DFT results

* Li2CuBr4 [C2/m]: r²SCAN+U mean Bader basin volume (Li) 3.9 Å³, mean Bader basin volume (Cu) 12.2 Å³, mean Bader basin volume (Br) 35.3 Å³
* monoclinic CsBiSnS3 [P21/m]: r²SCAN+rVV10 mean Bader basin volume (Cs) 38.2 Å³, mean Bader basin volume (Bi) 21.7 Å³, mean Bader basin volume (Sn) 24.0 Å³, mean Bader basin volume (S) 33.5 Å³
* monoclinic CsBe2Cl5 [C2]: r²SCAN+rVV10 mean Bader basin volume (Cs) 36.4 Å³, mean Bader basin volume (Be) 1.8 Å³, mean Bader basin volume (Cl) 30.9 Å³
* orthorhombic LaZnGa2 [Cmcm]: DFT-r2SCAN mean Bader basin volume (La) 22.7 Å³, mean Bader basin volume (Zn) 18.5 Å³, mean Bader basin volume (Ga) 21.3 Å³
* Hf4Mn3Rh [P2/m]: DFT-r2SCAN mean Bader basin volume (Hf) 16.1 Å³, mean Bader basin volume (Mn) 17.8 Å³, mean Bader basin volume (Rh) 22.7 Å³
* orthorhombic VFeAl12 [Amm2]: DFT-r2SCAN mean Bader basin volume (V) 17.3 Å³, mean Bader basin volume (Fe) 30.7 Å³, mean Bader basin volume (Al) 14.0 Å³
* Th2TaVN6 [P21/c]: DFT-r2SCAN mean Bader basin volume (Th) 17.4 Å³, mean Bader basin volume (Ta) 9.3 Å³, mean Bader basin volume (V) 6.8 Å³, mean Bader basin volume (N) 12.1 Å³
* orthorhombic Cu2C3N3H3I2 [Cmc21]: DFT-r2SCAN mean Bader basin volume (Cu) 15.7 Å³, mean Bader basin volume (C) 7.8 Å³, mean Bader basin volume (N) 14.6 Å³, mean Bader basin volume (H) 6.3 Å³, mean Bader basin volume (I) 43.1 Å³
* tetragonal Sc5HfRh4 [P4/mmm]: DFT-r2SCAN mean Bader basin volume (Sc) 10.8 Å³, mean Bader basin volume (Hf) 29.7 Å³, mean Bader basin volume (Rh) 23.8 Å³
* tetragonal CaNb4O6 [P4/mmm]: DFT-r2SCAN mean Bader basin volume (Ca) 13.6 Å³, mean Bader basin volume (Nb) 12.3 Å³, mean Bader basin volume (O) 12.7 Å³
* tetragonal BaMgZnIn2 [I-4m2]: DFT-r2SCAN mean Bader basin volume (Ba) 29.5 Å³, mean Bader basin volume (Mg) 9.4 Å³, mean Bader basin volume (Zn) 24.4 Å³, mean Bader basin volume (In) 37.8 Å³
* rhombohedral CdAl4Sb4S [R3m]: r²SCAN+rVV10 mean Bader basin volume (Cd) 23.6 Å³, mean Bader basin volume (Al) 9.5 Å³, mean Bader basin volume (Sb) 47.5 Å³, mean Bader basin volume (S) 31.9 Å³
* La6Sn2SbSe3 [C2/m]: r²SCAN+rVV10 mean Bader basin volume (La) 24.4 Å³, mean Bader basin volume (Sn) 43.2 Å³, mean Bader basin volume (Sb) 42.9 Å³, mean Bader basin volume (Se) 35.4 Å³
* Li3VS4 [P-43m]: r²SCAN+rVV10 mean Bader basin volume (Li) 3.7 Å³, mean Bader basin volume (V) 9.6 Å³, mean Bader basin volume (S) 40.7 Å³
* Ag2Cd3Cl8 [C2/m]: r²SCAN+rVV10 mean Bader basin volume (Ag) 21.3 Å³, mean Bader basin volume (Cd) 16.0 Å³, mean Bader basin volume (Cl) 27.9 Å³
* Sc3CrS6 [R-3]: DFT-r2SCAN mean Bader basin volume (Sc) 10.1 Å³, mean Bader basin volume (Cr) 9.8 Å³, mean Bader basin volume (S) 27.0 Å³
* monoclinic Au2Zn8In [C2/m]: DFT-r2SCAN mean Bader basin volume (Au) 22.4 Å³, mean Bader basin volume (Zn) 14.7 Å³, mean Bader basin volume (In) 21.9 Å³
* rhombohedral Sr3Pt7Sn2 [R-3m]: DFT-r2SCAN mean Bader basin volume (Sr) 17.7 Å³, mean Bader basin volume (Pt) 22.7 Å³, mean Bader basin volume (Sn) 17.3 Å³
* tetragonal ScZr2AlC [P4/mmm]: DFT-r2SCAN mean Bader basin volume (Sc) 11.4 Å³, mean Bader basin volume (Zr) 16.8 Å³, mean Bader basin volume (Al) 30.9 Å³, mean Bader basin volume (C) 15.6 Å³
* monoclinic Na2Mn2Fe(PO4)3 [C2]: r²SCAN+U mean Bader basin volume (Na) 8.6 Å³, mean Bader basin volume (Mn) 10.1 Å³, mean Bader basin volume (Fe) 7.9 Å³, mean Bader basin volume (P) 2.8 Å³, mean Bader basin volume (O) 14.3 Å³
* β-strontium disilicide [I41/amd]: DFT-r2SCAN mean Bader basin volume (Sr) 18.7 Å³, mean Bader basin volume (Si) 24.8 Å³
* orthorhombic CeRhSi [Pnma]: DFT-r2SCAN mean Bader basin volume (Ce) 19.2 Å³, mean Bader basin volume (Rh) 19.8 Å³, mean Bader basin volume (Si) 16.3 Å³
* rhombohedral La6RuRh2Ir [R3]: DFT-r2SCAN mean Bader basin volume (La) 27.6 Å³, mean Bader basin volume (Ru) 31.7 Å³, mean Bader basin volume (Rh) 31.3 Å³, mean Bader basin volume (Ir) 33.7 Å³
* orthorhombic Ni5VO4(BO3)2 [Pmc21]: r²SCAN+U mean Bader basin volume (Ni) 8.5 Å³, mean Bader basin volume (V) 7.4 Å³, mean Bader basin volume (B) 1.6 Å³, mean Bader basin volume (O) 11.4 Å³